DFT results

Formula	Symmetry	Theory	Result
Bi2O9Si3	P6_3/m, hexagonal	r2SCAN	conventional cell volume (28 atoms) 385.8 Å³
LiO3Ta	Cmcm, orthorhombic	SevenNet-l3i5 (machine-learned potential)	cell volume V 293.1 Å³; number of atoms in the cell 20
NiO9Ru2Sr3	C2/c, monoclinic	r2SCAN	volume of the conventional unit cell (60 atoms) 748.8 Å³
MnRu2Zn	R-3m	PBEsol	unit cell volume (hexagonal axes) 153.9 Å³; number of atoms in the cell 12; volume per atom 12.82 Å³
rock-salt ScSe	Fm-3m, cubic	PBEsol	cell volume 156.8 Å³; number of formula units Z 4
Ca7Ag16ZnSe16	C2	r2SCANh	unit cell volume (Z = 2) 1842 Å³; volume per atom 23.02 Å³
C18H12N2S2	P-1	r2SCAN+D3(BJ)	unit-cell volume 353.3 Å³; number of atoms in the cell 34
GaInN2	I-42d, tetragonal	LDA	volume of the unit cell 206.1 Å³; number of formula units Z 4
KLi2PS4	I-42m, tetragonal	r2SCAN+rVV10	unit-cell volume (16 atoms) 335.5 Å³
N2NiW	P6_3/mmc, hexagonal	r2SCAN	cell volume V (8 atoms) 76.24 Å³
Br4MgPb	P2/m, monoclinic	HSE06+D3	cell volume (6 atoms) 192.3 Å³
Ag2HgSiTe2S2	C2	r2SCAN+rVV10	cell volume (Z = 2) 412.0 Å³
Mg2N3Ta	C2/c, monoclinic	r2SCAN	volume of the conventional unit cell (Z = 4) 294.0 Å³
Ru3Ge2	P-3m1	PET-MAD-S 1.6 (machine-learned potential)	cell volume V 75.19 Å³; number of atoms in the cell 5
AlGaMgS3Te	P1, triclinic	PBEsol	unit cell volume 169.2 Å³; number of atoms in the cell 7
AgAsPd2	Fm-3m, cubic	r2SCAN+rVV10	cell volume V (16 atoms) 251.4 Å³